First-principles data

r2SCAN+rVV10 predicts that Ba5La3Te8 (space group R-3m) has an E_hull of 33 meV/atom, a cohesive energy (E_coh) of 4.72 eV atom⁻¹, a density of states at the Fermi level of 0.44 per eV per atom, a band-structure Sommerfeld coefficient γ_band of 16.6 mJ/(mol K²), a theoretical density of 5.68 g/cm³ and a spin-orbit-corrected formation energy per atom of -1.973 eV atom⁻¹.

r2SCAN meta-GGA gives Al6TiSc5 (space group Immm, orthorhombic) an E_hull of 43 meV/atom, a cohesive energy (E_coh) of 4.29 eV atom⁻¹, a density of states at the Fermi level of 0.44 per eV per atom, a band-structure Sommerfeld coefficient γ_band of 12.4 mJ/(mol K²) and a theoretical density of 3.23 g/cm³.

r2SCAN meta-GGA predicts that NiV12Si3 (space group Pmmm, orthorhombic) has an E_hull of 8 meV/atom, a cohesive energy (E_coh) of 5.09 eV atom⁻¹, a density of states at the Fermi level of 1.05 per eV per atom, a band-structure Sommerfeld coefficient γ_band of 39.5 mJ/(mol K²) and a theoretical density of 6.16 g/cm³.

r2SCAN, harmonic gives La8Rh5Cu (space group I-4) a ratio of the frequencies just above and just below the lowest phonon gap in r2SCAN (1 for a gapless spectrum) of 1, a DFT-r2SCAN zero point energy of 15.2 meV/atom and a DFT (r2SCAN) vibrational entropy at T = 298 K of 701 J/(mol K).

PBEsol+DMFT gives NiIr3 (space group R-3m, rhombohedral) an electronic heat capacity coefficient of 13.068 mJ/(mol K²).

r2SCAN meta-GGA predicts that Li2CuP2O7 (space group C2/c) has a phonon entropy at 50 K of 14 J/(mol K), a phonon entropy at 100 K of 47 J/(mol K), a phonon entropy at 200 K of 120 J/(mol K), a phonon entropy at 298 K of 188 J/(mol K), a phonon entropy at 600 K of 348 J/(mol K) and a phonon entropy at 1000 K of 486 J/(mol K).

r2SCAN meta-GGA predicts that Ga2V3N (space group P4132, cubic) has a molar heat capacity at constant volume at 50 K of 15.6 J/(mol K), a molar heat capacity at constant volume at 100 K of 60.0 J/(mol K), a molar heat capacity at constant volume at 200 K of 108.6 J/(mol K), a molar heat capacity at constant volume at 298 K of 127.2 J/(mol K), a molar heat capacity at constant volume at 600 K of 143.4 J/(mol K) and a molar heat capacity at constant volume at 1000 K of 147.0 J/(mol K).

r2SCAN meta-GGA gives Be8Na5RbO11 (space group P-1, triclinic) a molar heat capacity at constant volume at 50 K of 65 J/(mol K), a molar heat capacity at constant volume at 100 K of 165 J/(mol K), a molar heat capacity at constant volume at 200 K of 312 J/(mol K), a molar heat capacity at constant volume at 298 K of 412 J/(mol K), a molar heat capacity at constant volume at 600 K of 545 J/(mol K) and a molar heat capacity at constant volume at 1000 K of 592 J/(mol K).

r2SCAN meta-GGA predicts that CrPd3Au2 (space group Cmmm) has an E_hull of 16 meV/atom, a cohesive energy (E_coh) of 3.92 eV atom⁻¹, a density of states at the Fermi level of 0.64 per eV per atom, a band-structure Sommerfeld coefficient γ_band of 9.06 mJ/(mol K²), a theoretical density of 13.53 g/cm³ and a spin-orbit-corrected formation energy per atom of -0.153 eV atom⁻¹.

PBEsol+DMFT predicts that AlCoIrHf (space group I-4m2, tetragonal) has an electronic heat capacity coefficient of 20.300 mJ/(mol K²).

r2SCAN+DMFT at 600 K with a fixed double counting gives Zn5Fe7Ti6 (space group P-3m1, trigonal) a proportion of states on the magnetic ions at the poorer edge of the DMFT band gap, defined as 0 if the gap is absent or set by a broad band of 0.00 % and an electronic heat capacity coefficient by DMFT of 128 mJ/(mol K²).

r2SCAN meta-GGA gives CrCa2N3 (space group P-1, triclinic) a phonon entropy at 50 K of 4.8 J/(mol K), a phonon entropy at 100 K of 24.6 J/(mol K), a phonon entropy at 200 K of 72.0 J/(mol K), a phonon entropy at 298 K of 112.8 J/(mol K), a phonon entropy at 600 K of 201.0 J/(mol K) and a phonon entropy at 1000 K of 273.6 J/(mol K).